DFT results

| crystal | space group | functional | Fermi-level density of states [per eV per atom] |
|---|---|---|---|
| As2CoTi3Zr3 | P-62m, #189 | r²SCAN | 1.01 |
| BaGa3Pd5 | Cmcm, #63 | r²SCAN | 0.42 |
| O2SbU2 | I4/mmm, #139 | r²SCAN | 0.73 |
| Ti4Mo3Ga | Pmmm | r²SCAN | 0.92 |